Calculations on La₂CuSi₃ (space group Fmmm) with DFT (r2SCAN) yield a L* of 73, an a* value of 3, a b* value of 2 and a C* of 3.

With DFT (r2SCAN), we obtain for Zr₄Ag₃Au (space group P4mm) a L* of 80, an a* value of 1, a b* value of -6 and a C* of 6.

With DFT (r2SCAN), we obtain for CaNiGe (space group I4₁md) a L* of 79, an a* value of -3, a b* value of 3 and a C* of 4.

With DFT (r2SCAN), we obtain for NiPt₃Ag₂ (space group P3̄m1) a L* of 83, an a* value of 2, a b* value of 7 and a C* of 8.

Calculations on Zr₃Fe₂Co (space group P4/mmm) with DFT (r2SCAN) yield a L* of 77, an a* value of -1, a b* value of 3 and a C* of 3.

Calculations on Ca₃AgAu₆Ge₄ (space group Imm2) with DFT (r2SCAN) yield a L* of 78, an a* value of 1, a b* value of 0.00 and a C* of 1.

With DFT (r2SCAN), we obtain for YTa₃C₄ (space group Cmmm) a L* of 63, an a* value of 2, a b* value of -8 and a C* of 8.

Calculations on Sc4Rh3Pd (space group P4/mmm) with DFT (r2SCAN) yield a L* of 73, an a* value of 7, a b* value of 21 and a C* of 22.

With DFT (r2SCAN), we obtain for ScZr₂Ru₅B₂ (space group P4/mbm) a L* of 74, an a* value of -1, a b* value of -5 and a C* of 5.

With DFT (r2SCAN), we obtain for Sr2Cu4Sb3As (space group P-4m2) a L* of 66, an a* value of -1, a b* value of -11 and a C* of 11.

Calculations on TiAgAu (space group P4/nmm) with DFT (r2SCAN) yield a L* of 82, an a* value of 2, a b* value of 4 and a C* of 4.

With DFT (r2SCAN), we obtain for YPdBi (space group P6₃mc) a L* of 75, an a* value of -3, a b* value of -2 and a C* of 3.